DFT results

Compound	Space group	Method	Remark	Total spin moment [μB/formula unit]
orthorhombic PdFe₂Li₃F₁₂	Cmm2	r2SCAN+U	the magnetic order is undecided	1.00
tetragonal InHfSc₂BaCO	P4/nmm	DFT (r2SCAN)	-	0.00
rhombohedral BaNaI₃	R3̄	r2SCAN+rVV10	-	0.00
triclinic V₅O₆	P1̄	r2SCAN+U	-	0.00
rhombohedral Cu₂Pd₃	R3̄m	DFT (r2SCAN)	-	0.00
trigonal HfPtPdS₆	P3m1	optB86b-vdW	-	0.00
cubic Pt₆PbNaO₈	Pm3̄	DFT (PBEsol)	-	0.00
cubic MnRbCsH₆	F4̄3m	SCAN	another spin order may be lower	3.00
Hf3V2S2Se8	P3m1	PBE+D3(BJ)	another spin order may be lower	2.14
rhombohedral Cr₄Te₃Se₅	R3	DFT (PBEsol)	another spin order may be lower	8.89
cubic CsI	F4̄3m	DFT (PBE)	-	0.00
EuLiP	P63/mmc	DFT (PBEsol)	-	7.00
monoclinic VAl₁₅Te₈S₁₆	Pc	r2SCAN+rVV10	the magnetic order is undecided	2.0
tetragonal Ra₂CsBr₅	I4/mcm	DFT (PBE)	-	0.00
tetragonal Mn₂Cs₃Br₇	I4/mmm	r2SCAN+U+rVV10	-	0.00
NaAgCdS2	P3m1	r2SCAN+rVV10	-	0.00
rhombohedral GaAuK₂	R3m	r2SCAN+rVV10	-	0.00
tetragonal In₂SbTe	I4₁/amd	r2SCAN+rVV10	-	0.00
LaPtSi	P213	DFT (r2SCAN)	-	0.00
ilmenite-type CuVO3	R-3	DFT (r2SCAN)	-	0.00
rhombohedral TaSc₃Li₄S₈	R3̄m	DFT (r2SCAN)	-	0.00
tetragonal Ag₄Ni₄Mg	I4/mmm	BEEF-vdW	another spin order may be lower	0.87
tetragonal AuTa₃Sr	P4/nmm	DFT (r2SCAN)	-	0.00
CrPt2Ni	P4/mmm	DFT (r2SCAN)	-	3.86
tetragonal HfY₂CaCON₂	P4/nmm	DFT (r2SCAN)	-	0.00
hexagonal As₂S₃	P6₃	rev-vdW-DF2	-	0.00
OsCrSb3As	Pm	DFT (r2SCAN)	another spin order may be lower	2.01
NiPt	C2/m	hybrid DFT (HSE06)	-	1.41
rhombohedral Sn₄Fe₃Mn	R3	DFT (r2SCAN)	another spin order may be lower	8.94
Ag2TiIn	I4/mmm	DFT (r2SCAN)	-	0.00
KBaSb	Pnma	DFT (r2SCAN)	-	0.00
tetragonal Co₂Fe₂N	P4/mmm	DFT (r2SCAN)	-	8.83